Computed values

Task: estimate the r2SCAN result for monoclinic CuNbO₃ (space group No. 14).
Answer: unit-cell volume 221.4 Å³ and number of atoms in the cell 20

Task: estimate the r2SCAN result for zinc-blende VN (space group F-43m).
Answer: cell volume V 88.16 Å³ and number of formula units Z 4

Task: estimate the r²SCAN+rVV10 result for monoclinic H₃NdO₉S₂ (space group No. 14).
Answer: conventional cell volume (Z = 4) 636.0 Å³

Q: What does r2SCAN give for orthorhombic CMo₂N₃Ta₂ (space group No. 25)?
A: The unit cell volume (8 atoms) is 84.01 Å³ and the volume per atom is 10.50 Å³.

Task: estimate the r2SCAN result for trigonal CaIO₆Rh (space group No. 149).
Answer: unit cell volume 116.2 Å³, number of atoms in the cell 9 and volume per atom 12.91 Å³

Q: What does SevenNet-0 (machine-learned potential) give for InAlN2 (space group Cm)?
A: The unit cell volume is 210.9 Å³ and the number of atoms in the cell is 16.

Task: estimate the revPBE result for Sn4Ge3 (space group C2/m).
Answer: unit cell volume (Z = 2) 364.4 Å³

Task: estimate the r2SCAN result for tetragonal CoFeSi₄ (space group No. 123).
Answer: unit cell volume 75.73 Å³ and number of formula units Z 1

Q: What does r²SCAN+rVV10 give for rhombohedral F₃LiPd (space group No. 148)?
A: The volume of the conventional unit cell (hexagonal axes) is 344.7 Å³, the number of formula units Z is 6 and the volume per atom is 11.49 Å³.

Q: What does PBE give for rhombohedral As₃Ga₇N₃Sb (space group No. 160)?
A: The cell volume V (hexagonal axes) is 804.7 Å³ and the number of atoms in the cell is 42.

Q: What does HSE06 give for monoclinic As₂O₅Ti (space group No. 14)?
A: The cell volume (32 atoms) is 682.6 Å³.

Q: What does r2SCAN give for tetragonal Ge₂MoV₅ (space group No. 115)?
A: The conventional cell volume (Z = 1) is 108.5 Å³.

Task: estimate the r²SCAN+D3(BJ) result for hexagonal CdN₂Si (space group No. 187).
Answer: conventional cell volume 56.86 Å³ and number of formula units Z 1

Task: estimate the PET-OMat-S (machine-learned potential) result for HgZn2Te3 (space group P3m1).
Answer: cell volume V 191.5 Å³ and number of formula units Z 1

Task: estimate the optPBE-vdW result for AgZn2GaTe4 (space group I-42m).
Answer: cell volume (16 atoms) 495.7 Å³

Q: What does PBE give for hexagonal C₈Rb (space group No. 191)?
A: The conventional cell volume is 125.0 Å³ and the number of formula units Z is 1.

Task: estimate the PBE result for tetragonal Co₄CrMnSi₂ (space group No. 123).
Answer: volume of the conventional unit cell (Z = 1) 89.28 Å³

Q: What does r²SCAN+rVV10 give for hexagonal CsI₃Sc (space group No. 194)?
A: The cell volume V is 395.3 Å³, the number of formula units Z is 2 and the volume per atom is 39.53 Å³.

Task: estimate the r2SCAN result for tetragonal BiTi₂ (space group No. 139).
Answer: unit cell volume (Z = 4) 245.4 Å³

Task: estimate the LDA result for tetragonal Al₃W₂ (space group No. 83).
Answer: conventional cell volume 146.8 Å³ and number of formula units Z 2

Task: estimate the PBEsol result for orthorhombic Co₅Fe₃ (space group No. 25) (remark: doubtful).
Answer: cell volume (Z = 1) 80.81 Å³

Q: What does r²SCAN+D3(BJ) give for KF (space group Fm-3m)?
A: The unit cell volume is 147.5 Å³ and the number of formula units Z is 4.

Task: estimate the r²SCAN+rVV10 result for YInHfTe5 (space group P-1).
Answer: unit cell volume 2202 Å³, number of atoms in the cell 64 and volume per atom 34.41 Å³

Q: What does PET-OMat-S+D3(BJ) (machine-learned potential) give for Hg4SSe3 (space group Pmm2)?
A: The cell volume V is 228.6 Å³, the number of formula units Z is 1 and the volume per atom is 28.58 Å³.

Task: estimate the r2SCAN result for orthorhombic PtRu₅ (space group No. 59).
Answer: unit cell volume (12 atoms) 166.0 Å³

Q: What does rev-vdW-DF2 give for TiIrBr6 (space group C2/c)?
A: The unit cell volume (Z = 4) is 855.0 Å³.

Q: What does r2SCAN give for CuGa5Te8 (space group P-42m)?
A: The volume of the conventional unit cell is 425.7 Å³, the number of atoms in the cell is 14 and the volume per atom is 30.41 Å³.

Task: estimate the PBE result for monoclinic Br₂Hg₃Se₂ (space group No. 12).
Answer: cell volume (56 atoms) 1800 Å³

Q: What does PBEsol give for rhombohedral BaClSbSr (space group No. 160)?
A: The unit cell volume (hexagonal axes) is 428.5 Å³ and the number of atoms in the cell is 12.

Q: What does PBEsol give for orthorhombic Al₂As₂InSb (space group No. 44)?
A: The cell volume is 318.4 Å³ and the number of formula units Z is 2.

Task: estimate the PET-OMat-S (machine-learned potential) result for tetragonal CuNi₂Ru₂ (space group No. 139).
Answer: cell volume (10 atoms) 122.6 Å³

Q: What does HSE06 give for Hf2Ge (space group I4/mcm)?
A: The unit cell volume is 232.0 Å³ and the number of atoms in the cell is 12.